[r2SCAN+U+rVV10 shifted to the HSE06 gap] C6H12N2NiO6 (P21): refractive index at 44° from [001] at a wavelength of 589 nm = 1.59, refractive index n_b at 589 nm = 1.62, refractive index n at 43° from [100] (λ = 589 nm) = 1.69
[r2SCAN+U+rVV10 shifted to the HSE06 gap] TlInVBr6 (P-31c): RI at 589 nm (polarization ⊥ c) = 2.11, refractive index along the c axis at 589 nm = 2.05
[r2SCAN shifted to the HSE06 gap] BaBiO2(NO3) (Cm): n(589 nm) nearly ⊥ ab = 1.90, refractive index n_b at 589 nm = 1.91, refractive index n at 8° from [100] (λ = 589 nm) = 1.94
[r2SCAN shifted to the HSE06 gap] Sr2PtO4 (I41/acd): RI at 589 nm (polarization ⊥ c) = 2.70, refractive index along the c axis at 589 nm = 2.33
[r2SCAN shifted to the HSE06 gap] NaNdP4O12 (P21/c): refractive index n_b at 589 nm = 1.59, RI at 589 nm (along a) = 1.60, refractive index at 589 nm normal to the ab plane = 1.63
[r2SCAN+rVV10 shifted to the HSE06 gap] C12H12N2O8U (P-1): RI at 589 nm (vibration direction 20° from b) = 1.62, refractive index n at 28° from [100] (λ = 589 nm) = 1.87, refractive index at 26° from [001] at a wavelength of 589 nm = 1.95
[r2SCAN shifted to the HSE06 gap] Sr2PaVS6 (P21/c): refractive index at 4° from [001] at a wavelength of 589 nm = 2.44, principal refractive index at 589 nm (axis close to the bc-plane normal) = 2.68, refractive index n_b at 589 nm = 2.72
[r2SCAN+rVV10 shifted to the HSE06 gap] C28H26CuN4O10 (P-1): RI at 589 nm (vibration direction 38° from b) = 1.61, refractive index at 47° from [001] at a wavelength of 589 nm = 1.68, refractive index n at 36° from [100] (λ = 589 nm) = 1.86